DFT results

At the r2SCAN+D4 level, phosphorus pentasulfide (P₄S₁₀) in Cc, No. 9 shows a cell volume (Z = 4) of 1677 Å³ and a volume per atom of 29.94 Å³.
At the DFT (LDA) level, HfZrCTe in P6̄m2, No. 187 shows a cell volume of 135.4 Å³ and a number of atoms in the cell of 8.
At the r2SCAN+rVV10 level, CuMnOSe in P2₁/c, No. 14 shows a cell volume of 499.2 Å³ and a number of formula units Z of 8.
At the DFT (r2SCAN) level, chalcopyrite MgSiN2 in I-42d shows a cell volume of 169.0 Å³ and a number of atoms in the cell of 16.
According to r2SCAN+SOC, Y2ZnIn in Amm2 has a cell volume of 205.6 Å³ and a number of formula units Z of 2.
At the GFN1-xTB (tight binding) level, AlGa₃As₄ in Cm, No. 8 shows a cell volume of 374.6 Å³ and a number of formula units Z of 2.
According to DFT (r2SCAN), SrH2PbO2Br2 in Cm has a cell volume (16 atoms) of 312.9 Å³ and a volume per atom of 19.55 Å³.
At the PET-OMat-S (machine-learned potential) level, KTlPbI₄ in Cm, No. 8 shows a cell volume of 643.1 Å³ and a number of formula units Z of 2.
At the PET-OMAD-S+D3(BJ) (machine-learned potential) level, GeSi₂O₆ in C2, No. 5 shows a cell volume of 226.4 Å³ and a number of formula units Z of 2.
According to TPSS, zinc-blende aluminum phosphide in F4̄3m, No. 216 has a cell volume (8 atoms) of 165.6 Å³.
At the GFN1-xTB (tight binding) level, ordered Sn₀.₅Si₁.₅GeC in Cmm2, No. 35 shows a cell volume of 260.8 Å³, a number of atoms in the cell of 16 and a volume per atom of 16.30 Å³.
According to DFT (PBEsol), B1 titanium carbide has a cell volume (8 atoms) of 79.10 Å³.
According to DFT (PBE), La₂(CO₃)₃ in Amm2, No. 38 has a cell volume of 441.6 Å³ and a number of formula units Z of 2.
According to DFT (PBE), MnNiIr in Imm2, No. 44 has a cell volume (6 atoms) of 74.94 Å³.
According to r2SCAN+rVV10, LiSc₄Ru₃Rh₃Sb₄ in P4̄3m, No. 215 has a cell volume of 256.4 Å³, a number of atoms in the cell of 15 and a volume per atom of 17.09 Å³.
According to r2SCAN+rVV10, AuNbSe₄ in P6₃/mmc, No. 194 has a cell volume of 267.1 Å³, a number of atoms in the cell of 12 and a volume per atom of 22.26 Å³.
At the DFT (PBEsol) level, Pb2ZrSnO6 in P4mm shows a cell volume of 140.8 Å³ and a number of formula units Z of 1.
According to rVV10, NaInP2Se3S3 in P1 has a cell volume (10 atoms) of 245.1 Å³ and a volume per atom of 24.51 Å³.
At the BEEF-vdW level, PbCu2O2 in C2/c shows a cell volume (Z = 4) of 326.8 Å³.
According to hybrid DFT (HSE06), Ac₂ZnO₄ in Pnma, No. 62 has a cell volume of 525.6 Å³, a number of atoms in the cell of 28 and a volume per atom of 18.77 Å³.
At the DFT (r2SCAN) level, V-phase Sc₂AlSi₂ shows a cell volume (10 atoms) of 173.3 Å³.
At the r2SCAN+rVV10 level, Cu₂ZnTiTe₄ in I4̄2m, No. 121 shows a cell volume (16 atoms) of 433.3 Å³.
According to r2SCAN+rVV10, WAs in I4₁md, No. 109 has a cell volume of 128.6 Å³ and a number of formula units Z of 4.
According to DFT (r2SCAN), CaAgCu₂F₈ in I4̄, No. 82 has a cell volume (Z = 2) of 304.8 Å³.